DFT results

formula, space group, theory, bulk modulus [GPa]
NaPbLaBr6, P3, MACE-MPA-0 (machine-learned potential), 29
Mg4RhCd, P4/mmm, HSE06, 57
Ge(TeO3)2, P2_1/c, r2SCAN, 39
InAuSn, I4/mmm, MACE-MPA-0 (machine-learned potential), 55
Ca3Al3N5, P-1, r2SCAN+rVV10, 125
RbFe(HPO3)2, P6_3mc, r2SCAN+U, 51
TiPtZn, Cmcm, HSE06, 173
Hf3SiC2, P6_3/mmc, r2SCAN, 190
YScCS, R3m, r2SCAN, 120
pyrochlore Tb2Sn2O7, -, r2SCAN, 189
HfTaW2, R3m, r2SCAN, 224
CoPd3Ni4, P4/mmm, EAM (force field), 153
ZnNi4O5, C2/m, r2SCAN+U, 209
Ba3TaO6, C2/m, MACE-MPA-0 (machine-learned potential), 74
Ba3NiTa2O9, P-3m1, r2SCAN, 154
Ag8Ga, I4/mmm, r2SCAN, 102